Mg0.8Tb0.2O0.67N0.29/4H-SiC by dielectric-dependent PBE0 (remark: a learned potential made the glass; 4f levels left out) => computed insulator gap 3.20 eV
Ca0.8Hf0.2O1.2/GaN by dielectric-dependent PBE0 (remark: a learned potential made the glass) => computed insulator gap 5.224 eV
Si0.8Y0.2O1.38N0.35/GaN by dielectric-dependent PBE0 (remark: a learned potential made the glass) => computed insulator gap 6.768 eV
amorphous Ga2Ge2O7 on monolayer WSe2 by dielectric-dependent PBE0 (remark: a learned potential made the glass; this method failed its lab check) => computed insulator gap 5.701 eV
amorphous La0.6Mg0.4O1.3 on 4H-SiC by dielectric-dependent PBE0 (remark: a learned potential made the glass) => computed insulator gap 5.318 eV
Si0.8Al0.2O1.9/single-layer WSe2 by dielectric-dependent PBE0 (remark: a learned potential made the glass; this method failed its lab check) => computed insulator gap 8.977 eV